{"formula": "Bi2SnZnCs4Te2", "sg": "C2, #5", "xc": "hybrid DFT (HSE06)", "unit cell volume (20 atoms) [Å³]": 950.0}
{"formula": "Ca2MgWO6", "sg": "Fm-3m", "xc": "DFT (r2SCAN)", "cell volume V (Z = 4) [Å³]": 473.5, "volume per atom [Å³]": 11.84}
{"formula": "SnPtMg", "sg": "P6_3mc, #186", "xc": "DFT (r2SCAN)", "cell volume V [Å³]": 120.1, "number of atoms in the cell": 6}
{"formula": "Mg2NiIr", "sg": "Fm-3m", "xc": "DFT (PBEsol)", "unit-cell volume [Å³]": 226.8, "number of atoms in the cell": 16}
{"formula": "Zr3Ti3Sn2Ga", "sg": "P-62m", "xc": "DFT (PBEsol)", "volume of the conventional unit cell [Å³]": 176.2, "number of formula units Z": 1, "volume per atom [Å³]": 19.58}
{"formula": "KHCl2", "sg": "R-3m", "xc": "hybrid DFT (HSE06)", "unit cell volume (hexagonal axes, Z = 3) [Å³]": 378.1, "volume per atom [Å³]": 31.51}
{"formula": "MoTiSi4", "sg": "F222, #22", "xc": "PET-OMat-S (machine-learned potential)", "conventional cell volume (24 atoms) [Å³]": 331.5}
{"formula": "Ga2Sb2Te5Se", "sg": "P1", "xc": "DFT (PBEsol)", "cell volume [Å³]": 320.0, "number of formula units Z": 1}